- orthorhombic Al1 Re1 Ti2(001) surface (Pmma), slab: large: r2SCAN Cl adsorption energy (r2SCAN) -2.11 eV, r²SCAN adsorption energy of OH -1.94 eV, r2SCAN adsorption energy of Cl relative to that of OH -0.17 eV